{"compound": "SbBr4Cl", "space_group": "P-1, no. 2", "method": "r2SCAN+D4", "unit cell volume (Z = 2) [Å³]": 383.0, "volume per atom [Å³]": 31.92}
{"compound": "InGa2BP4", "space_group": "Pm", "method": "GFN1-xTB (tight binding)", "unit cell volume [Å³]": 162.9, "number of atoms in the cell": 8}